r2SCAN with spin–orbit coupling run on Fe4Rh3Pd2 (space group C2/m) finished: spin magnetisation = 1.55 T